{"compound": "V2Cu3Ni3", "space_group": "Pmmm", "method": "GAM", "remark": "another spin order may be lower", "total spin moment [μB/formula unit]": 5.16}
{"compound": "BaRuCoO5", "space_group": "C2/c", "method": "PBEsol", "remark": "doubtful; another spin order may be lower", "total spin moment [μB/formula unit]": 1.78}
{"compound": "Mn6Pd6Ge5", "space_group": "P-62m", "method": "r2SCAN", "total spin moment [μB/formula unit]": 23.13}
{"compound": "MgMn2O4 (magnesium manganite)", "space_group": "I4_1/amd", "method": "r2SCAN+U", "total spin moment [μB/formula unit]": 0.00}
{"compound": "MoTlF6", "space_group": "Fm-3m", "method": "r2SCAN", "remark": "another spin order may be lower", "total spin moment [μB/formula unit]": 1.00}
{"compound": "WTc", "space_group": "P4_2/mmc", "method": "r2SCAN", "total spin moment [μB/formula unit]": 0.00}
{"compound": "VInF3", "space_group": "Pm-3m", "method": "PBEsol", "total spin moment [μB/formula unit]": 0.00}
{"compound": "LaAlSi2", "space_group": "P-3m1", "method": "PBE", "total spin moment [μB/formula unit]": 0.00}
{"compound": "GaC2H6TeI", "space_group": "P1", "method": "r2SCAN+rVV10", "total spin moment [μB/formula unit]": 0.00}
{"compound": "eta-Nb3Fe3N", "space_group": "Fd-3m", "method": "r2SCAN", "total spin moment [μB/formula unit]": 7.0}
{"compound": "KGd4H3Br8", "space_group": "Pmm2", "method": "r2SCAN", "remark": "the magnetic order is undecided", "total spin moment [μB/formula unit]": 0.00}
{"compound": "Ca2CdSb2", "space_group": "Cmc2_1", "method": "r2SCAN+rVV10", "total spin moment [μB/formula unit]": 0.00}